{"compound": "Na2As3", "space_group": "Fmmm", "method": "r2SCAN meta-GGA", "energy above hull [meV/atom]": 36, "cohesive energy [eV/atom]": 2.55, "states at Fermi level [per eV per atom]": 0.06, "unenhanced Sommerfeld coefficient [mJ/(mol K²)]": 0.70, "density [g/cm³]": 3.66}
{"compound": "Hf4Co2Ga5", "space_group": "P2/m", "method": "r2SCAN meta-GGA", "energy above hull [meV/atom]": 86, "cohesive energy [eV/atom]": 4.92, "states at Fermi level [per eV per atom]": 0.41, "unenhanced Sommerfeld coefficient [mJ/(mol K²)]": 10.7, "density [g/cm³]": 10.61, "formation energy with spin-orbit coupling [eV/atom]": -0.460}